Calculated properties

Q: What does r²SCAN+U+rVV10 give for MnTcBr<sub>6</sub> in P-31m, trigonal?
A: The cell volume is 233.4 Å³ and the number of formula units Z is 1.

Q: What does LAK give for KGaSe2 in I-42d?
A: The cell volume is 475.4 Å³ and the number of formula units Z is 4.

Q: What does r²SCAN+rVV10 give for C<sub>26</sub>H<sub>36</sub>B<sub>10</sub>O<sub>8</sub> in P-1, triclinic?
A: The cell volume (Z = 1) is 691.2 Å³ and the volume per atom is 8.640 Å³.

Task: estimate the SG4 result for WNbAl<sub>10</sub> in P312, trigonal.
Answer: cell volume 186.7 Å³ and number of atoms in the cell 12